DFT results

Q: What does HSE06+D3 give for DyPSe4 [P-1]?
A: The mean phonon thermal conductivity κph at 300 K for isotopically pure material (Boltzmann transport, HSE06) is 1.67 W/m·K.

Task: estimate the r2SCAN+U+rVV10 shifted to the HSE06 gap result for ordered VI₀.₅Br₂.₅ [P1, No. 1].
Answer: calculated optical absorption onset relative to Eg 0.04 eV, direct absorption coefficient at 589 nm 0.00 per μm and ideal solar cell efficiency for a 0.5 μm thick absorber with direct absorption only 16.4 %

Q: What does DFT-r2SCAN give for Y₂AgZn₃Al₄ [P4̄m2, No. 115]?
A: The DOS at the Fermi level is 0.33 per eV per atom.

Task: estimate the DFT-r2SCAN result for Mn2Rh [Cmcm].
Answer: E_f -0.4 eV per atom

Task: estimate the optB86b-vdW result for TiSiTe [P4/nmm, No. 129].
Answer: average volume per atom 20 Å3/atom

Task: estimate the r2SCAN+rVV10 result for TaNSe [R3̄m, No. 166].
Answer: ΔE(VB1–VB2) 0.00 eV

Task: estimate the DFT-r2SCAN result for Rh3Pt8Cu2 [P-1].
Answer: calculated band gap including spin-orbit coupling 0.00 eV

Task: estimate the DFT-r2SCAN result for KOH·H₂O [P2₁/c, No. 14].
Answer: electronic band gap at the r2SCAN level without SOC 5.17 eV

Task: estimate the DFT-r2SCAN result for Bi₃Mg₂Sb₃O₁₄ [R3̄m, No. 166].
Answer: first-neighbor distance r(Sb–O) 1.95 Å, first-neighbor distance r(Mg–O) 1.97 Å and first-neighbor distance r(Bi–O) 2.35 Å

Task: estimate the DFT-HSE06 result for Co(Al) in Ca₃AlP₃ [Pnma, No. 62].
Answer: ε(0/−1) − Ev 0.14 eV, Ec − ε(0/−1) 1.42 eV, ε(−1/−2) − Ev 1.55 eV and Ec − ε(−1/−2) 0.01 eV

Q: What does DFT-r2SCAN give for AgMoTeO₆ [P3̄1c, No. 163] (remark: without LO-TO splitting)?
A: The highest phonon wavenumber at q = 0 (without LO–TO splitting) is 673 cm-1.

Task: estimate the r2SCAN+rVV10 with HSE06 band edges result for the Ca₂SiO₄(100)/KI(110) heterojunction.
Answer: valence band offset Ev(Ca₂SiO₄) − Ev(KI) -0.62 eV and conduction band offset Ec(Ca₂SiO₄) − Ec(KI) 0.60 eV

Task: estimate the DFT-r2SCAN result for La₄IrCu [P2₁/m, No. 11].
Answer: Im ε_inter at ħω = 3 eV 10 and Im ε_inter at ħω = 5 eV 7.2

Task: estimate the DFT-r2SCAN result for Y₄TeS₃ [P6₃/mmc, No. 194].
Answer: electron-phonon coupling strength 0.32, partial λ of the lowest three phonon branches relative to λ_tot 10 %, Tc 0.00 K, anisotropic superconducting transition temperature 0.00 K, electronic specific heat coefficient γ including electron-phonon enhancement 8.0 mJ/(K² mol of formula units) and spin-summed density of states at the Fermi energy 0.32 per eV per atom

Task: estimate the r2SCAN+rVV10 and r2SCAN result for Ba₃Sr₃As₄P₂ [P6̄2m, No. 189] (remark: signs depend on the cell's orientation).
Answer: piezoelectric coefficient e11 -0.06 C m⁻²

Q: What does DFT-HSE06 give for indium monosulfide (InS) [P6₃/mmc, No. 194]?
A: The calculated bandgap energy is 1.6 eV.
When InS (orthorhombic, Pnnm) is measured, the band gap is 1.9 eV.